{"compound": "MnTlF4", "space_group": "C2/c", "method": "r2SCAN+U", "vibrational entropy (50 K) [J/(mol K)]": 33.0, "vibrational entropy (100 K) [J/(mol K)]": 75.0, "vibrational entropy (200 K) [J/(mol K)]": 142.2, "vibrational entropy (298 K) [J/(mol K)]": 190.8, "vibrational entropy (600 K) [J/(mol K)]": 287.4, "vibrational entropy (1000 K) [J/(mol K)]": 361.8}
{"compound": "InHf4MgN2", "space_group": "P-6m2", "method": "r2SCAN", "energy above hull [meV/atom]": 53, "cohesive energy [eV/atom]": 5.93, "states at Fermi level [per eV per atom]": 0.43, "unenhanced Sommerfeld coefficient [mJ/(mol K²)]": 8.16, "density [g/cm³]": 10.77, "formation energy with spin-orbit coupling [eV/atom]": -1.039}
{"compound": "Mo2Sr2O5N", "space_group": "Pmmm", "method": "r2SCAN+U", "energy above hull [meV/atom]": 60, "states at Fermi level [per eV per atom]": 0.20, "unenhanced Sommerfeld coefficient [mJ/(mol K²)]": 4.7, "density [g/cm³]": 6.00}
{"compound": "Ga3Co3MoTi", "space_group": "P-4m2", "method": "PBEsol+DMFT", "electronic heat capacity coefficient γ [mJ/(mol K²)]": 15.144}